Crystal, Symmetry, Theory, Result
MoPtAl2, P4/mmm, TM, volume of the conventional unit cell 57.81 Å³; number of atoms in the cell 4; volume per atom 14.45 Å³
monoclinic Ag7Cu2, "C2/m, no. 12", DFT (r2SCAN), cell volume V (18 atoms) 288.1 Å³; volume per atom 16.01 Å³
rhombohedral Ho3Mg2Si2P2, "R-3m, no. 166", DFT (r2SCAN), "volume of the unit cell (hexagonal axes, Z = 3) 601.0 Å³; volume per atom 22.26 Å³"
orthorhombic HfNb2MoS8, "Imm2, no. 44", r2SCAN+D3(BJ), volume of the conventional unit cell 470.5 Å³; number of formula units Z 2
monoclinic CdHgZn2S4, "Cm, no. 8", DFT-PBEsol, cell volume 353.0 Å³; number of atoms in the cell 16
tetragonal Ta3VS10, "P4mm, no. 99", PET-OMat-S (machine-learned potential), cell volume V (Z = 1) 467.8 Å³
triclinic Pt4Cu5Al, "P-1, no. 2", EAM (force field), unit cell volume (Z = 1) 128.8 Å³
SrVO3F, P21/m, DFT (r2SCAN), unit-cell volume 181.1 Å³; number of formula units Z 2
rhombohedral Bi2SeS, "R3m, no. 160", GAM, unit cell volume (hexagonal axes) 350.7 Å³; number of formula units Z 3
rhombohedral IrCo3Si4, "R3, no. 146", DFT-PBE, "volume of the conventional unit cell (hexagonal axes, 24 atoms) 279.1 Å³"
rhombohedral Hf2V3Mn, "R-3m, no. 166", optPBE-vdW, "conventional cell volume (hexagonal axes, Z = 3) 282.9 Å³"
orthorhombic Pb2Bi2Ti4O13, "Imm2, no. 44", hybrid DFT (HSE06), conventional cell volume (42 atoms) 543.1 Å³; volume per atom 12.93 Å³
rhombohedral ZnZrF6, "R-3, no. 148", DFT (r2SCAN), unit cell volume (hexagonal axes) 351.8 Å³; number of atoms in the cell 24
SrAl2HfO6, R32, DFT-PBEsol, unit-cell volume (hexagonal axes) 304.0 Å³; number of formula units Z 3
cubic NbS2, "Pa-3, no. 205", rVV10, cell volume V 232.3 Å³; number of atoms in the cell 12; volume per atom 19.36 Å³
Ba3Ce2PuO9, P-3m1, DFT (r2SCAN), unit cell volume 260.1 Å³; number of atoms in the cell 15